Simulation summary

BEEF-vdW gives cubic SrFeO₃ a net magnetic moment of 3.51 μB per formula unit. rev-vdW-DF2 predicts that InAsS₃ (Cmc2₁) has a magnetic moment per formula unit of 0.00 μB. r2SCAN meta-GGA predicts that CuF₄ (Fdd2) has a magnetic moment of 0.00 μB per formula unit. r2SCAN meta-GGA predicts that Ni₂RhP₂ (Cmcm) has a net magnetic moment of 0.00 μB per formula unit. DFT (PBEsol) gives HfNi₇ (P6̄m2) (remark: doubtful; another spin order may be lower) a magnetic moment per formula unit of 1.22 μB. r2SCAN meta-GGA gives MgSiO₃ (Cc) a total magnetic moment of 0.00 μB/formula unit. DFT (PBE) predicts that Tl₂VI₄ (Pbam) has a magnetic moment of 3.00 μB per formula unit. r2SCAN+rVV10 predicts that ZnNb2S4 (Pmc21) has a magnetic moment per formula unit of 0.00 μB.